Calculated properties

At the r2SCAN meta-GGA level, Na3Ca2OsO6 (C2/m, No. 12) shows an energy separation to the next valence band of the same spin of 0.04 eV.
According to r2SCAN meta-GGA, RbInP (C2/m, No. 12) has a unit cell dimension a of 11.38 Å, a cell length b of 4.198 Å, a c-axis length of 8.493 Å, a volumetric mass density of 4.390 g/cm^3, a mean nearest-neighbor separation of 2.873 Å and a lattice angle β of the conventional cell of 120.4 degrees.
According to r2SCAN meta-GGA, Zr2RuAu (P4/mmm, No. 123) has a N(EF) of 0.77 per eV per atom.
According to r²SCAN with spin–orbit coupling, Ba2SiP2 (P21/c, No. 14) (remark: The undoped crystal's own electrons and holes change the coefficient by 10 μV/K or more up to 10¹⁸ per cm³ at 600 K and up to 10¹⁹ at 900 K, and the second set's often at heavier doping and lower temperature too. Those values, of which some even have their sign reversed, hang on the gap, and on giving electrons and holes the same relaxation time. r2SCAN usually makes a gap too narrow. HSE06 gives these bands a gap of 0.80 eV) has an intrinsic carrier concentration at 300 K of 4.2e+14 cm⁻³, an intrinsic carrier concentration at 600 K of 2.8e+17 cm⁻³ and an intrinsic carrier concentration at 900 K of 3.7e+18 cm⁻³.
At the r2SCAN meta-GGA level, BaAu11Al (C2/m, No. 12) shows an imaginary part of the interband dielectric function at 3 eV of 8.0 and an imaginary part of the interband dielectric function at 5 eV of 5.2.
According to HSE12, cadmium selenide (CdSe) (P42/mnm, No. 136) (shear strain of +3.6% between the [110] and [001] directions) (remark: without LO-TO splitting) has an ω_max(Γ) of 192 1/cm.
At the PBEsol, with HSE06's band energies level, CuMg2AlSe4 (I-4, No. 82) (carriers: holes) shows a ρ_acoustic/ρ_total for holes, to the nearest 5% of 10 % and a HSE06 valence-band density-of-states mass of 1.42 m0.
At the r2SCAN meta-GGA level, alpha-silver gallium oxide (R-3m, No. 166) shows a volumetric mass density of 7.27 g/cm^3, a decomposition energy ΔEd (compound minus competing phases) of -63 meV atom⁻¹ and a cohesive energy (E_coh) of 4.27 eV atom⁻¹.
According to r²SCAN with HSE06 band edges, indium on the cadmium site (In_{Cd}) in Cu2CdSiTeSe3 (Cm, No. 8) has a 300 K emission peak width (FWHM) for capture of a VBM hole by the 0 charge state of 0.30 eV.
According to r2SCAN meta-GGA, ScMgSn (I4/mmm) has a shear modulus of 40.0 GPa, a tensile modulus of 99.6 GPa, a Poisson coefficient of 0.24, a volumetric mass density of 4.54 g/cm^3, a B of 65.0 GPa and an elastic anisotropy (universal index) of 0.66.
According to DFT (PBEsol), MgCd2HgTe4 (Pm) (at 2 GPa) has a lowest q = 0 optical phonon frequency ν_opt (minus sign if imaginary) of 16.27 1/cm.
At the r²SCAN+rVV10 shifted to the HSE06 gap level, KPbNpCl6 (P-31c) shows a refractive index extrapolated to infinite wavelength of 1.72, a high-frequency dielectric constant ε∞ of 2.95, a n at 589 nm of 1.75, a birefringence Δn at long wavelengths of 0.064, a refractive-index anisotropy at 589 nm of 0.071 and an Abbe number Vd of 37.
According to r2SCAN meta-GGA, La3Mg3PdIn2 (P-62m, No. 189) has an unscreened intraband plasma energy of 2.51 eV, a lowest unscreened intraband plasma energy over electric-field directions of 2.46 eV, a lowest plasmon energy ħω_pl of 11.46 eV, a LSPR quality factor −ε′/ε″ (λ = 633 nm) of 0.20, an αs (opaque sample) of 42 % and a luminous transmittance T_lum for a 10 nm thin film of 27 %.
At the r²SCAN+rVV10 level, P4/nmm PrSF(001) on Pa-3 SrN2O6(100) shows an ideal work of separation of 0.352 J/m^2, a closest atomic contact across the interface of 2.60 Å and an interfacial dipole of -0.186 eV.
At the PET-MAD-S 1.6 (machine-learned potential) level, germanium on the gold site (Ge_{Au}) in TiAu4 (C2/m, No. 12) (1-in-24 replacement) shows an energy of substitution of 0.90 eV.
At the r2SCAN meta-GGA level, SrVTeO6 (P312) shows a bulk modulus of 104 GPa.
At the r2SCAN meta-GGA level, CsZr14S12 (Cmmm, No. 65) shows a formation energy per atom of -1.60 eV atom⁻¹.
According to r²SCAN+rVV10, Rb2LiYCl6 (Fm-3m, No. 225) has an average Bader charge of Rb of 0.89 e, an average Bader charge of Li of 0.91 e, an average Bader charge of Y of 2.16 e and an average Bader charge of Cl of -0.81 e.
According to r2SCAN meta-GGA, Mg3CrN3 (Cmcm, No. 63) has a largest local spin moment inside an integration sphere of 0.76 μB.
At the r2SCAN meta-GGA level, the (20-1) La4Co2Sn5 surface (C2/m, No. 12) (outermost layer half a plane of Sn, subsurface La) shows an outward relaxation of surface Sn atoms relative to the slab center of -0.28 Å.
According to HSE06 hybrid DFT, an aluminum vacancy defect adjacent to nitrogen on the oxygen site (Vac_{Al}–N_{O}) in theta-alumina (remark: N_O–v_Al can rearrange into a lower defect) has a magnetic moment (q = +3) of 1 μB, a magnetic moment (q = +1) of 1 μB, a magnetic moment (q = 0) of 2 μB and a magnetic moment (q = -2) of 2 μB.
At the r²SCAN+rVV10 level, Na3Ag3MgBr8 (R-3m, No. 166) shows a Vzz at the Mg nucleus of 0.048 ×10²¹ V/m², a magnesium electric field gradient (EFG) asymmetry parameter of 0.00, a Mg NQCC (absolute value) of 0.230 MHz and a highest Mg NQR frequency of 0.069 MHz.
At the r2SCAN meta-GGA level, In3AlSbAs3 (Cm, No. 8) shows a lowest q = 0 optical phonon frequency ν_opt (minus sign if imaginary) of 40.21 1/cm.
At the r²SCAN+U level, MnSb4O12 (P1, No. 1) shows an energy above the hull (EAH) of 50 meV atom⁻¹, a volumetric mass density of 6.07 g/cm^3 and a SOC-corrected formation energy of -1.525 eV atom⁻¹.